First-principles data

According to r²SCAN+rVV10, trigonal KNpGeBr6 (No. 163) has an energy above hull of 55 meV/atom, a cohesive energy of 3.55 eV/atom, a density of 4.31 g/cm³ and a formation energy with spin-orbit coupling of -1.430 eV/atom.

At the r²SCAN+U+rVV10 level, CdFe2I2Br6 (P-3) shows an energy above hull of 150 meV/atom, a density of 4.10 g/cm³ and a formation energy with spin-orbit coupling of -0.589 eV/atom.

At the r²SCAN+rVV10 level, rhombohedral ordered Cs0.375Rb0.5Na0.125Cl (No. 166) shows an energy above hull of 59 meV/atom, a cohesive energy of 3.31 eV/atom and a density of 3.01 g/cm³.

According to r²SCAN+U, rhombohedral MnZr(BO3)2 (No. 148) has an energy above hull of 9 meV/atom and a density of 4.21 g/cm³.

At the r²SCAN+rVV10 level, Rb3Sr2PaSe6 (C2/m) shows an energy above hull of 0.0 meV/atom, a cohesive energy of 4.34 eV/atom, a density of 4.78 g/cm³ and a formation energy with spin-orbit coupling of -1.890 eV/atom.

According to DFT-r2SCAN, K3Ca2TcO6 (C2/m) has an energy above hull of 11 meV/atom, a cohesive energy of 4.71 eV/atom and a density of 3.70 g/cm³.

As measured, NdP5O14 (P21/c) has a density of 3.408 g/cm³ (single crystal). According to DFT-r2SCAN, monoclinic NdP5O14 (No. 14) (remark: 4f levels left out) has an energy above hull of 0.0 meV/atom and a density of 3.35 g/cm³.

At the DFT-r2SCAN level, trigonal Ra3Sc2AmO9 (No. 164) shows an energy above hull of 0.0 meV/atom, a cohesive energy of 5.81 eV/atom, a density of 8.35 g/cm³ and a formation energy with spin-orbit coupling of -3.175 eV/atom.